DFT results

With DFT-r2SCAN, we obtain for SrZn2P2 [P-3m1, no. 164] a DOS effective mass md* of the conduction band of 1.2 mₑ, an effective density of states in the conduction band at 300 K of 3.5e+19 cm⁻³, an energy of the next conduction band above the lowest one of 1.71 eV, a hole effective mass of 0.38 mₑ, a valence-band density-of-states effective mass of 0.74 mₑ and an effective density of states in the valence band at 300 K of 1.6e+19 cm⁻³.